crystal; space group; functional; remark; result
Sr12HgCo5Si12O42; P1; r2SCAN+U; -; "cell volume V 1015 Å³; number of formula units Z 1; volume per atom 14.10 Å³"
In2ScAlN4; R3m, no. 160; PBEsol; -; "cell volume V (hexagonal axes) 268.0 Å³; number of atoms in the cell 24"
CsKCa2P2; P4mm; PBEsol; -; cell volume V (6 atoms) 192.4 Å³
La2CdSi; Amm2, no. 38; PBE; -; "cell volume V 230.3 Å³; number of atoms in the cell 8"
2H-AgInO2; -; PET-OMat-S+D3(BJ) (machine-learned potential); -; cell volume V (Z = 2) 119.9 Å³
MgZrN2; R-3m, no. 166; HSE06; -; "cell volume V (hexagonal axes) 136.4 Å³; number of atoms in the cell 12"
BaS; P6_3/mmc, no. 194; MS-PBEl; -; "cell volume V (4 atoms) 132.9 Å³; volume per atom 33.21 Å³"
MoWC2; P-3m1, no. 164; PET-OMAD-S (machine-learned potential); -; "cell volume V 41.26 Å³; number of formula units Z 1; volume per atom 10.32 Å³"
La2Hf3Te2; I4/mmm, no. 139; r²SCAN; -; "cell volume V (Z = 4) 784.8 Å³; volume per atom 28.03 Å³"
UFeSn; P-62m; PBEsol; doubtful; "cell volume V 165.1 Å³; number of formula units Z 3"
Mn2CoGe; P4/mmm, no. 123; HSE12; doubtful: it relaxed to a cell whose proportions differ from the given one's by over 8%; cell volume V (4 atoms) 60.79 Å³
C18S2F10; P-1, no. 2; r2SCAN+D4; -; "cell volume V 727.8 Å³; number of formula units Z 2"
NiB4O7; F-43m, no. 216; r2SCAN+U; -; cell volume V (48 atoms) 388.8 Å³
HgCd6Se5Te2; R3m, no. 160; HSE06; -; cell volume V (hexagonal axes, Z = 3) 1292 Å³
Ba3MgO; Pm-3m, no. 221; BLYP; -; cell volume V (5 atoms) 183.0 Å³
GdICl2; P21/m; r²SCAN; -; cell volume V (8 atoms) 240.9 Å³